Lu2Pt2Ga in C2/m was studied in PBEsol, where its volume of the conventional unit cell (Z = 2) equals 193.1 Å³ and its volume per atom equals 19.31 Å³.
Ba(N3)Cl in P21/m was studied in HSE06, where its volume of the conventional unit cell (10 atoms) equals 197.1 Å³ and its volume per atom equals 19.71 Å³.
W2Mo in P-3m1 was studied in PBEsol, where its volume of the conventional unit cell (Z = 1) equals 46.73 Å³ and its volume per atom equals 15.58 Å³.
Within HSE06, L12 TiAl3 in Pm-3m is found to have a volume of the conventional unit cell of 61.94 Å³ and a number of atoms in the cell of 4.
SnIr3O8 in Immm was studied in r2SCAN, where its volume of the conventional unit cell equals 264.3 Å³, its number of formula units Z equals 2 and its volume per atom equals 11.01 Å³.
Within optB88-vdW, B2 RuAl in Pm-3m is found to have a volume of the conventional unit cell (2 atoms) of 27.04 Å³.
Ca2Nb2SnGe in Cmcm was studied in PET-MAD-S 1.6 (machine-learned potential), where its volume of the conventional unit cell equals 566.4 Å³, its number of atoms in the cell equals 24 and its volume per atom equals 23.60 Å³.
In3Y4BN8 in P3m1 was studied in SevenNet-l3i5 (machine-learned potential), where its volume of the conventional unit cell (Z = 1) equals 260.4 Å³.
HgZn4Te5 in P3m1 was studied in LDA, where its volume of the conventional unit cell equals 572.1 Å³, its number of formula units Z equals 2 and its volume per atom equals 28.60 Å³.
Zr3MoN4 in Pm-3m was studied in r2SCAN, where its volume of the conventional unit cell (Z = 1) equals 93.36 Å³.
Within PET-OMAD-S (machine-learned potential), Sn3Sb2Se6 in P-31m is found to have a volume of the conventional unit cell (Z = 1) of 305.6 Å³.
Within Stillinger-Weber (force field), Cd2HgZn3Te6 in P31m is found to have a volume of the conventional unit cell (Z = 1) of 371.7 Å³.
Within rev-vdW-DF2, NaOsOBr4 in C2/m is found to have a volume of the conventional unit cell (14 atoms) of 333.5 Å³.
VWRu2Ni4Si10 in C2 was studied in PBEsol, where its volume of the conventional unit cell (36 atoms) equals 500.4 Å³.
Sc2Ni3Si4 in Cmce was studied in r2SCAN, where its volume of the conventional unit cell (Z = 4) equals 483.1 Å³ and its volume per atom equals 13.42 Å³.
Within r2SCAN+SOC, InAl3N2P2 in P3m1 is found to have a volume of the conventional unit cell of 132.2 Å³, a number of formula units Z of 1 and a volume per atom of 16.53 Å³.
Ca2Mg2AsSe2Cl in Imm2 was studied in PET-MAD-S 1.6 (machine-learned potential), where its volume of the conventional unit cell (Z = 2) equals 378.8 Å³.
Within r2SCAN+U, AcMoO3 in Pnma is found to have a volume of the conventional unit cell of 281.4 Å³ and a number of atoms in the cell of 20.
Within PET-OMAD-S (machine-learned potential), Zn3S2Se in Cm is found to have a volume of the conventional unit cell of 485.3 Å³, a number of atoms in the cell of 24 and a volume per atom of 20.22 Å³.
Within PBEsol, Co4Ga3Pb in R-3m is found to have a volume of the conventional unit cell (hexagonal axes) of 314.4 Å³, a number of atoms in the cell of 24 and a volume per atom of 13.10 Å³.
Within r2SCAN, CsCrCl3 in C2/c is found to have a volume of the conventional unit cell of 570.6 Å³ and a number of atoms in the cell of 20.
Within r2SCAN, Ag5Rh2F12 in C2/m is found to have a volume of the conventional unit cell (38 atoms) of 552.9 Å³ and a volume per atom of 14.55 Å³.
AlGaN2 in R-3m was studied in PET-MAD-S 1.6 (machine-learned potential), where its volume of the conventional unit cell (hexagonal axes) equals 105.4 Å³ and its number of atoms in the cell equals 12.
CaMgNH in I-4m2 was studied in r2SCAN, where its volume of the conventional unit cell (Z = 4) equals 213.6 Å³.
Within PBE+D3(BJ), WMoS3Te in P3m1 is found to have a volume of the conventional unit cell of 112.9 Å³ and a number of atoms in the cell of 6.
Al2B3P5 in Cm was studied in PBEsol, where its volume of the conventional unit cell (Z = 2) equals 295.0 Å³.
Within PBEsol, BaSrAgBi in F-43m is found to have a volume of the conventional unit cell (Z = 4) of 531.0 Å³ and a volume per atom of 33.19 Å³.
Within r2SCAN, Y2ScZr in P4mm is found to have a volume of the conventional unit cell (Z = 1) of 113.3 Å³ and a volume per atom of 28.33 Å³.
Sr3Pb5TeBr14 in Imm2 was studied in HSE06+D3, where its volume of the conventional unit cell (Z = 2) equals 1375 Å³.
Within PBEsol, Au3Cu in Cmmm is found to have a volume of the conventional unit cell (Z = 2) of 124.8 Å³.
Within r2SCAN, WCo4Au4 in Cm (remark: doubtful) is found to have a volume of the conventional unit cell (Z = 2) of 263.8 Å³ and a volume per atom of 14.66 Å³.
Within PET-OMAD-S (machine-learned potential), Zr3Ga3Al2 in Pmmm is found to have a volume of the conventional unit cell of 141.9 Å³ and a number of atoms in the cell of 8.